DFT results

CuMo₄NbPt₂ in P4̄m2; DFT (r2SCAN); calculated electronic band gap 0.00 eV
CoCs₂O₆Rb in Fm3̄m; HSEsol; calculated electronic band gap 0.96 eV
MgCdTe2 in P3m1; hybrid DFT (HSE06); calculated electronic band gap 1.83 eV
AsB₂N in P3m1; r²SCAN+rVV10; calculated electronic band gap 0.00 eV
LaPdSi in P63/mmc; hybrid DFT (HSE06); calculated electronic band gap 0.00 eV
BPt₂ in Pnnm, at 4 gigapascals; optPBE-vdW; calculated electronic band gap 0.00 eV
B₄Nb₃Ti in Cm; hybrid DFT (HSE06); calculated electronic band gap 0.00 eV
Ba2Mg2As2O in P63/mmc; hybrid DFT (HSE06); calculated electronic band gap 1.74 eV
AuBr₇Rb₂ in I4/mmm; r²SCAN+rVV10; calculated electronic band gap 1.30 eV
BiIn₃Te₄(100) in I4/mmm, t_film = 15.6 Å; hybrid DFT (HSE06); calculated electronic band gap 0.00 eV
ordered MgSn₀.₅Si₀.₅N₂ in I4̄, (001) in-plane biaxial strain of -4.5%, no out-of-plane cell relaxation; r²SCAN+D3(BJ); calculated electronic band gap 3.20 eV
PdSe in P42/mmc; hybrid DFT (HSE06); calculated electronic band gap 0.00 eV; vs experiment: PdSe (P42/m): band gap = 0.2 eV (thermal gap)
Bi₃S₅ in P1̄; r²SCAN+rVV10; calculated electronic band gap 1.01 eV
Co₂TaTe₂ in Pnma; hybrid DFT (HSE06); calculated electronic band gap 0.00 eV
UPu4S10 in I4/m; hybrid DFT (HSE06); calculated electronic band gap 1.04 eV
O₂Ta₃ in Aem2; hybrid DFT (HSE06); calculated electronic band gap 0.00 eV